DFT results

| Formula | Symmetry | Case | Theory | Result |
|---|---|---|---|---|
| Na2LiAlP2 | Cmce | holes | HSE06 + SOC | Seebeck coefficient at 300 K and a carrier concentration of 1e+18 cm⁻³ 634 uV/K; Seebeck coefficient at 300 K and a carrier concentration of 1e+19 cm⁻³ 437 uV/K; Seebeck coefficient at 300 K and a carrier concentration of 1e+20 cm⁻³ 245 uV/K; Seebeck coefficient at 300 K and a carrier concentration of 1e+21 cm⁻³ 83 uV/K |
| K2AgSbCl6 | P-1 | - | r2SCAN+rVV10 shifted to the HSE06 gap | direct absorption onset at α = 1 μm⁻¹ 3.50 eV; calculated excess of the optical onset over the energy gap 0.86 eV; direct absorption onset at α = 10 μm⁻¹ 3.53 eV; 589 nm absorption coefficient due to k-conserving transitions 0.00 per μm; maximum theoretical PV efficiency for a 0.5-micrometer-thick absorber (direct absorption only) 0.9 % |